DFT results

compound	symmetry	system	theory	result
Mg14NbSb	Amm2	121Sb Mössbauer spectrum	r²SCAN	antimony isomer shift referenced to InSb -0.07 mm/s; e²qQ for Sb -4.12 mm/s; zz component of the Sb electric-field-gradient tensor in its principal axis system 9.40 ×10²¹ V/m²; Sb-site field-gradient asymmetry parameter 0.25
Sr2RbSbO5	Immm	antimony-121 Mössbauer spectra	r²SCAN	antimony isomer shift referenced to InSb 7.71 mm/s; e²qQ for Sb -7.25 mm/s; zz component of the Sb electric-field-gradient tensor in its principal axis system 16.5 ×10²¹ V/m²; Sb-site field-gradient asymmetry parameter 0.36
BiLa6Sb2Se3	C2/m	antimony-121 Mössbauer spectra	r²SCAN+rVV10	antimony isomer shift referenced to InSb 1.20 mm/s; e²qQ for Sb -0.77 mm/s; zz component of the Sb electric-field-gradient tensor in its principal axis system 1.76 ×10²¹ V/m²; Sb-site field-gradient asymmetry parameter 0.10
Na4ScSbO6	C2	121Sb Mössbauer spectrum	r²SCAN	antimony isomer shift referenced to InSb 7.66 mm/s; e²qQ for Sb 0.66 mm/s; zz component of the Sb electric-field-gradient tensor in its principal axis system -1.50 ×10²¹ V/m²; Sb-site field-gradient asymmetry parameter 0.53
PdFe2Nb8Sb4	I-42m	antimony-121 Mössbauer spectra	r²SCAN	antimony isomer shift referenced to InSb 2.26 mm/s; e²qQ for Sb -2.16 mm/s; zz component of the Sb electric-field-gradient tensor in its principal axis system 4.93 ×10²¹ V/m²; Sb-site field-gradient asymmetry parameter 0.19
Al2La5Sb	I4/mcm	antimony-121 Mössbauer spectra	r²SCAN	antimony isomer shift referenced to InSb 1.44 mm/s; e²qQ for Sb 0.60 mm/s; zz component of the Sb electric-field-gradient tensor in its principal axis system -1.36 ×10²¹ V/m²; Sb-site field-gradient asymmetry parameter 0.00
Pd8GeSb2	C2/m	antimony-121 Mössbauer spectra	r²SCAN	antimony isomer shift referenced to InSb 1.69 mm/s; e²qQ for Sb -1.58 mm/s; zz component of the Sb electric-field-gradient tensor in its principal axis system 3.61 ×10²¹ V/m²; Sb-site field-gradient asymmetry parameter 0.44
Ru2SrSb2	I4/mmm	antimony-121 Mössbauer spectra	r²SCAN	antimony isomer shift referenced to InSb 1.59 mm/s; e²qQ for Sb -6.53 mm/s; zz component of the Sb electric-field-gradient tensor in its principal axis system 14.9 ×10²¹ V/m²; Sb-site field-gradient asymmetry parameter 0.00
GaBaLiSb2	I-4m2	antimony-121 Mössbauer spectra	r²SCAN+rVV10	antimony isomer shift referenced to InSb 0.39 mm/s; e²qQ for Sb 12.28 mm/s; zz component of the Sb electric-field-gradient tensor in its principal axis system -28.0 ×10²¹ V/m²; Sb-site field-gradient asymmetry parameter 0.42
Au8Mg2Sb	C2/m	antimony-121 Mössbauer spectra	r²SCAN	antimony isomer shift referenced to InSb -3.48 mm/s; e²qQ for Sb -2.74 mm/s; zz component of the Sb electric-field-gradient tensor in its principal axis system 6.25 ×10²¹ V/m²; Sb-site field-gradient asymmetry parameter 0.77
CuBaSb	P-6m2	antimony-121 Mössbauer spectra	r²SCAN+rVV10	antimony isomer shift referenced to InSb 1.68 mm/s; e²qQ for Sb 3.47 mm/s; zz component of the Sb electric-field-gradient tensor in its principal axis system -7.92 ×10²¹ V/m²; Sb-site field-gradient asymmetry parameter 0.00
BeGeSb2	I-42d	antimony-121 Mössbauer spectra	r²SCAN+rVV10	antimony isomer shift referenced to InSb 0.49 mm/s; e²qQ for Sb 14.35 mm/s; zz component of the Sb electric-field-gradient tensor in its principal axis system -32.7 ×10²¹ V/m²; Sb-site field-gradient asymmetry parameter 0.62
Ba2GaSbN	P21/m	121Sb Mössbauer spectrum	r²SCAN+rVV10	antimony isomer shift referenced to InSb 0.64 mm/s; e²qQ for Sb 8.18 mm/s; zz component of the Sb electric-field-gradient tensor in its principal axis system -18.7 ×10²¹ V/m²; Sb-site field-gradient asymmetry parameter 0.63
HfRh8Sb2	Immm	121Sb Mössbauer spectrum	r²SCAN	antimony isomer shift referenced to InSb 2.57 mm/s; e²qQ for Sb -1.89 mm/s; zz component of the Sb electric-field-gradient tensor in its principal axis system 4.30 ×10²¹ V/m²; Sb-site field-gradient asymmetry parameter 0.09
CaSr2SbN	P4/mmm	antimony-121 Mössbauer spectra	r²SCAN+rVV10	antimony isomer shift referenced to InSb 1.66 mm/s; e²qQ for Sb 3.75 mm/s; zz component of the Sb electric-field-gradient tensor in its principal axis system -8.56 ×10²¹ V/m²; Sb-site field-gradient asymmetry parameter 0.00
Ti4Sb2N	I4/mmm	antimony-121 Mössbauer spectra	r²SCAN	antimony isomer shift referenced to InSb 1.98 mm/s; Sb-site field-gradient asymmetry parameter 0.11
Sc6SbS4	Cmcm	antimony-121 Mössbauer spectra	r²SCAN	antimony isomer shift referenced to InSb 1.70 mm/s; e²qQ for Sb 5.17 mm/s; zz component of the Sb electric-field-gradient tensor in its principal axis system -11.8 ×10²¹ V/m²; Sb-site field-gradient asymmetry parameter 0.84
rhombohedral SbI3	R-3	121Sb Mössbauer spectrum	r²SCAN+rVV10	antimony isomer shift referenced to InSb -8.44 mm/s; e²qQ for Sb -0.16 mm/s; zz component of the Sb electric-field-gradient tensor in its principal axis system 0.36 ×10²¹ V/m²; Sb-site field-gradient asymmetry parameter 0.00
IrLaSb	Pnma	antimony-121 Mössbauer spectra	r²SCAN	antimony isomer shift referenced to InSb 1.73 mm/s; e²qQ for Sb -2.13 mm/s; zz component of the Sb electric-field-gradient tensor in its principal axis system 4.87 ×10²¹ V/m²; Sb-site field-gradient asymmetry parameter 0.20
NiSbF	Pmmn	121Sb Mössbauer spectrum	r²SCAN	antimony isomer shift referenced to InSb -0.29 mm/s; e²qQ for Sb 12.18 mm/s; zz component of the Sb electric-field-gradient tensor in its principal axis system -27.8 ×10²¹ V/m²; Sb-site field-gradient asymmetry parameter 0.97